GGA-PBEsol gives BaAg4Cd (P6/mmm) a cell volume (Z = 1) of 141.6 Å³.
vdW-DF2 gives rhombohedral NiGaSnSiO6 (R3) (remark: doubtful) a cell volume (hexagonal axes, 30 atoms) of 347.5 Å³.
PET-OMAD-S (machine-learned potential) gives NaCu2LaAs2 (P-3m1) a cell volume of 120.6 Å³, a number of formula units Z of 1 and a volume per atom of 20.09 Å³.
r2SCAN+rVV10 gives monoclinic Ba6Se3SBr2 (C2/m) a cell volume of 838.6 Å³ and a number of formula units Z of 2.
SevenNet-0 (machine-learned potential) gives orthorhombic HfSn2SiO8 (Pmmm) a cell volume (Z = 2) of 276.0 Å³.
r²SCAN predicts that Mg4SnGe3N8 (P1) has a cell volume of 196.2 Å³ and a number of formula units Z of 1.
DFT-LDA predicts that hexagonal LiLa2C3O9F (P-6m2) has a cell volume (16 atoms) of 179.9 Å³ and a volume per atom of 11.25 Å³.
r2SCAN+rVV10 predicts that rhombohedral Ca4Ag2Ga (R-3m) has a cell volume (hexagonal axes) of 577.5 Å³ and a number of atoms in the cell of 21.
GGA-PBE predicts that tetragonal ScFe2Si3 (I4/mmm) has a cell volume (24 atoms) of 347.5 Å³ and a volume per atom of 14.48 Å³.
PET-OMat-S (machine-learned potential) gives rhombohedral B6P (R-3m) a cell volume (hexagonal axes) of 368.1 Å³, a number of formula units Z of 6 and a volume per atom of 8.765 Å³.
LAK gives CuAu-ordered InGaSb2 (P-4m2) a cell volume of 136.4 Å³, a number of formula units Z of 1 and a volume per atom of 34.11 Å³.
r2SCAN+rVV10 predicts that monoclinic RaSe2F10 (C2/c) has a cell volume (52 atoms) of 749.3 Å³ and a volume per atom of 14.41 Å³.
MS-PBEl predicts that tetragonal LiZnPO4 (I-4) has a cell volume (Z = 2) of 171.4 Å³ and a volume per atom of 12.24 Å³.
optB88-vdW predicts that HgI (I4/mmm) has a cell volume of 338.0 Å³, a number of atoms in the cell of 8 and a volume per atom of 42.25 Å³.
r²SCAN predicts that Ta4WC5 (R-3m) has a cell volume (hexagonal axes) of 328.5 Å³ and a number of atoms in the cell of 30.
r²SCAN gives HgZnSTe (R3m) a cell volume (hexagonal axes) of 326.5 Å³ and a number of formula units Z of 3.
GGA-PBEsol gives Mg3HfTi2Cu6 (Cmmm) a cell volume (24 atoms) of 362.6 Å³ and a volume per atom of 15.11 Å³.
r²SCAN gives tetragonal Sr5Ag2Sn (I4/mcm) a cell volume of 1157 Å³, a number of formula units Z of 4 and a volume per atom of 36.17 Å³.
r2SCAN+rVV10 predicts that cubic InAs (Pa-3) has a cell volume (16 atoms) of 410.9 Å³ and a volume per atom of 25.68 Å³.
SevenNet-l3i5 (machine-learned potential) gives Ru2CoAl3 (Cmmm) a cell volume (Z = 2) of 156.3 Å³ and a volume per atom of 13.02 Å³.
SevenNet-0 (machine-learned potential) gives wurtzite InSb a cell volume of 146.2 Å³ and a number of formula units Z of 2.
r2SCAN+U gives triclinic Na2Ni2Mo3O12 (P-1) a cell volume of 527.8 Å³ and a number of atoms in the cell of 38.
r²SCAN gives orthorhombic TaNbHfN3 (Amm2) a cell volume of 133.6 Å³, a number of atoms in the cell of 12 and a volume per atom of 11.14 Å³.
BLYP gives rhombohedral Sr3Cr2O8 (R-3m) a cell volume (hexagonal axes, Z = 3) of 576.8 Å³.
rigid-ion Morse (force field) gives cubic Mg3ZnO4 (Pm-3m) a cell volume of 75.28 Å³ and a number of atoms in the cell of 8.
r²SCAN predicts that kesterite Cu2BeSnSe4 has a cell volume (16 atoms) of 344.6 Å³.
r²SCAN gives orthorhombic AgNiCu2Al4 (Pmmm) a cell volume (8 atoms) of 107.5 Å³ and a volume per atom of 13.44 Å³.
GGA-PBEsol gives rhombohedral Ca2PdPt3 (R-3m) a cell volume (hexagonal axes, Z = 3) of 329.5 Å³.
PET-OMat-S (machine-learned potential) predicts that V3Ga (Cmmm) has a cell volume (8 atoms) of 110.9 Å³.
r²SCAN predicts that monoclinic MgCd3S3Se (Cm) has a cell volume (16 atoms) of 408.7 Å³.
GGA-PBEsol gives orthorhombic La2NiO4 (Fmmm) a cell volume (28 atoms) of 363.3 Å³.
Stillinger-Weber (force field) gives Cd3ZnS3Te (P3m1) a cell volume (8 atoms) of 202.9 Å³.